Calculated properties

- Sc2Mg8Ag (space group P4/mmm): r²SCAN minimum Mg–Ag interatomic distance 2.82 angstrom, shortest Mg–Mg bond length 3.00 angstrom, minimum Sc–Mg interatomic distance 3.11 angstrom
- Ca₈IrSn₂ (space group C2/m): r²SCAN ρ × λ (worst axis) 87.0 ×10⁻¹⁶ Ω m²
- Ag₁₀Si₄O₁₃ (space group P-1), O self-interstitial, in equilibrium with the phases into which the crystal would decompose: r2SCAN with HSE06 band edges formation energy in the -2 charge state with the Fermi level at the valence band maximum 4.55 eV
- BaZrO₃(100)/BeO(10-10): r2SCAN+rVV10 ideal work of separation (W_sep) 1.91 J m-2, closest atomic contact across the interface 1.67 angstrom, interface dipole barrier -0.525 eV
- thulium vanadate (space group I4₁/amd): the study of doping limits (r2SCAN, against HSE06's band edges) upper limit of the Fermi level under n-type doping, measured down from the CBM -0.86 eV, VBM-referenced Fermi energy at the hole-doping limit 1.09 eV
- ZrNb₃Fe₈ (space group R3m): r²SCAN per-atom electron population of the occupied Zr(4d) states 3.2, barycentre of the filled part of the Zr 4d band referenced to the Fermi energy -2.48 eV, per-atom electron population of the occupied Nb(4d) states 4.3, barycentre of the filled part of the Nb 4d band referenced to the Fermi energy -2.24 eV, per-atom electron population of the occupied Fe(3d) states 6.7, barycentre of the filled part of the Fe 3d band referenced to the Fermi energy -2.64 eV
- YAgIn (space group P-62m): r²SCAN abs. cross section per particle volume (small sphere in water, 400–700 nm) 16 μm²/μm³, abs. cross section per particle volume (small sphere in water, 700–1350 nm) 4.8 μm²/μm³
- Ta₂Ru₂PtCo₃ (space group C2/m): GGA-PBEsol lowest q = 0 optical phonon frequency ν_opt (minus sign if imaginary) 69.75 cm⁻¹, electron-phonon coupling constant λ 0.351, mean free path le of conduction electrons at 300 K 5.596 nm
- C8H6Se2 (space group P21/c): GW (G0W0@PBEsol) calculated Eg (direct) 4.082 eV
- Sr₃Al₂Ge₂ (space group Immm), -1.5% biaxial strain in the (100) plane: PET-OMAD-S (machine-learned potential) mean atomic volume 26.9 Å^3/atom
- 3C-SiC(110) contacted by NbCrN: r2SCAN with HSE06 band edges (remark: this method failed its lab check) Schottky barrier to the conduction band 0.37 eV, Schottky barrier to the valence band 1.85 eV
- LaInF₆(100) slab (space group Fm-3m), terminated by F over LaInF₄: r²SCAN offset of occupied surface levels above the VB edge 1.26 eV, bulk CBM minus lowest unoccupied surface-state energy 0.45 eV, mean tensile surface stress (τ11 + τ22)/2 0.0 N/m
- sodium zinc orthosilicate (space group Pc), at 300 K: r²SCAN force from third-order IFCs as % of that from second-order IFCs at classical thermal displacements 17, percentage of the inverse lifetime of heat-carrying phonons due to four-phonon collisions 11, tunnelling contribution as a percentage of thermal conductivity 7
- RhIrSb2Se2 (space group P21): r²SCAN total magnetic moment per atom 0.00 Bohr magnetons per atom
- ScWO4 (space group Cmmm), at 300 K: r2SCAN+U median phonon group velocity (heat-carrying modes, minimum-κ direction) 2.6 km s⁻¹, median relaxation time of heat-carrying phonons along the lowest-κ direction 14 ps
- Pd₃BH (space group R3c): r²SCAN modulus of rigidity 41 GPa, Young's modulus of elasticity 113 GPa
- Ta₅NbC₆ (space group C2/m): r²SCAN E_form -0.68 eV/atom
- NaNdTiO4 (space group P4/nmm): r²SCAN per-atom electron population of the occupied Nd(5d) states 1.2, occupied Nd 5d band centre relative to the VBM -2.11 eV, per-atom electron population of the occupied Ti(3d) states 2.0, occupied Ti 3d band centre relative to the VBM -3.08 eV, per-atom electron population of the occupied O(2p) states 4.9, occupied O 2p band centre relative to the VBM -1.92 eV
- SrWNiP2 (space group I-4m2): r²SCAN ρ × λ (worst axis) 24.9 ×10⁻¹⁶ Ω m²
- ZrRhB4 (space group Pbam): r²SCAN bare conduction-electron plasma energy Ep 3.15 eV, minimum unscreened plasma energy over polarizations 2.62 eV, lowest-energy plasmon 20.98 eV, fraction of incident sunlight absorbed by an opaque specimen 46 %, visible light transmittance of a 10 nm film 26 %, spectral width of the indefinite-permittivity range 0.00 eV
- InAl₂P₃ (space group I-4m2): DSH calculated energy band gap 2.36 eV
- P₂S₇ (space group P2₁/c), N atom occupying a S lattice site, site 4e at 0.03 0.65 0.82, in the growth that favours it most: r2SCAN+rVV10 with HSE06 band edges formation energy in the +1 charge state with the Fermi level at the valence band maximum 1.37 eV, formation energy in the 0 charge state with the Fermi level at the valence band maximum 2.46 eV, formation energy in the -1 charge state with the Fermi level at the valence band maximum 3.23 eV
- GeSiS₃ (space group P2₁/c), at 300 K: r2SCAN+rVV10 force from third-order IFCs as % of that from second-order IFCs at classical thermal displacements 16, percentage of the inverse lifetime of heat-carrying phonons due to four-phonon collisions 11, tunnelling contribution as a percentage of thermal conductivity 7
- Ca₂Si₅N₈ (space group Cc): r²SCAN maximum polar LO phonon wavenumber 1135 cm⁻¹
- VAsO4 (space group Pbcn), (010) surface: HSE06, as a correction to r2SCAN+rVV10 (remark: a learned potential puts a cut that couldn't be used 0.06 J/m² lower; the crystal distorts in a learned potential) surface HSE06 ionisation potential (IP) 9.13 eV, surface HSE06 electron affinity 5.29 eV
- MnRu₃ (space group Imm2): r²SCAN Mn 3d contribution to N(EF) in states per eV per Mn atom 0.50, Ru 4d contribution to N(EF) in states per eV per Ru atom 0.77
- PtSe₂(0001)/CaCN₂(11-20): r2SCAN+rVV10 (remark: this method failed a lab check: work of separation) ideal work of separation (W_sep) 0.38 J m-2
- RbMg(CO3)2 (space group C2/c): HSE06 calculated minimum direct energy gap 0.19 eV
- a-(SiO₂)₀.₈₁₇(La₂O₃)₀.₁₂₄(Al₂O₃)₀.₀₅₉: r2SCAN+rVV10 (remark: a learned potential made the glass) mass density (ρ) 3.39 g/cm^3
- RbPb₃Cl₇ (space group C2/m): HSE06 calculated energy band gap 4.05 eV
- Ti₃Ru (space group P4/mmm): HSE06 (remark: doubtful: it includes the strain energy of another functional's geometry) energy difference ΔE with respect to the Immm phase 47.24 meV/atom
- TiNbPtAl (space group Pmmm): r²SCAN real part of the dielectric constant at a wavelength of 633 nm -5.6, dielectric loss factor ε″ at 633 nm wavelength 16